Calculated properties

Si, migration of the vanadium interstitial, +2 charge state, unpaired electrons: 3 by HSE06 hybrid DFT -> 3D migration barrier 1.55 eV